Computed values

K2EuF6 (space group Immm) by r²SCAN -> magnetic moment 5.00 μB/formula unit
Na3Cu2SbO6 (space group C2/m) by r²SCAN+U -> magnetic moment 0.00 μB/formula unit
TmAg2AsS4 (space group P2) by r²SCAN (remark: 4f moments left out) -> magnetic moment 0.00 μB/formula unit
Co-Pt-Ni compound Co₂Pt₂Ni₃ (space group Cmmm) by r²SCAN-L (remark: another spin order may be lower) -> magnetic moment 6.58 μB/formula unit
Co-Pd-Pt compound CoPd₂Pt₂ (space group R-3m) by r²SCAN -> magnetic moment 3.51 μB/formula unit
Fe₂ScSiC (space group Cmcm) by r²SCAN -> magnetic moment 0.00 μB/formula unit
2H-BaMnO3 (space group P63/mmc) by PBEsol (remark: not the ground state) -> magnetic moment 2.99 μB/formula unit
Fe-Co-Mn compound FeCo₄Mn (space group P3m1) by LAK -> magnetic moment 13.66 μB/formula unit
Fe-Rh compound Fe₃Rh (space group P4/mmm) by r²SCAN -> magnetic moment 9.63 μB/formula unit
Sc-Nb-Fe compound ScNb₃Fe₈ (space group R3m) by r²SCAN -> magnetic moment 16.15 μB/formula unit
Ba2Eu2Al5 (space group P63/mmc) by PBE+U (remark: another spin order may be lower) -> magnetic moment 15.13 μB/formula unit
TlCoO₂ (thallium cobalt oxide) (space group R-3m) by r²SCAN+U -> magnetic moment 0.00 μB/formula unit
BaCaFe₂O₅ (barium calcium iron oxide) (space group P4/m) by r²SCAN -> magnetic moment 0.00 μB/formula unit
Ta₁₂VO₃₃ (tantalum vanadium oxide) (space group C2) by r²SCAN (remark: the magnetic order is undecided) -> magnetic moment 0.93 μB/formula unit
GdIrGe₂ (gadolinium iridium germanide) (space group Immm) by r²SCAN -> magnetic moment 0.00 μB/formula unit
zinc-blende BP (space group F-43m) by HSE06 -> magnetic moment 0.00 μB/formula unit
CsFe₄S₈ (cesium iron sulfide) (space group P1) by r²SCAN -> magnetic moment 0.16 μB/formula unit
RbNaTa₂O₆ (rubidium sodium tantalum oxide) (space group Pmm2) by PBEsol -> magnetic moment 0.00 μB/formula unit
Zr-Zn-Ga compound Zr₂ZnGa₂ (space group P4/mbm) by r²SCAN -> magnetic moment 0.00 μB/formula unit
MnPtSe₂ (manganese platinum selenide) (space group P-3m1) by SCAN -> magnetic moment 0.00 μB/formula unit
FeNi2 (space group Cmmm) by PBEsol -> magnetic moment 4.05 μB/formula unit
ScPtIn (space group P-62m) by r²SCAN -> magnetic moment 0.00 μB/formula unit
NaBC₂O₆ (space group C222₁) by r²SCAN -> magnetic moment 0.00 μB/formula unit
Ca-Ni-Cu compound Ca₂Ni₁₅Cu₂ (space group R-3m) by r²SCAN -> magnetic moment 8.48 μB/formula unit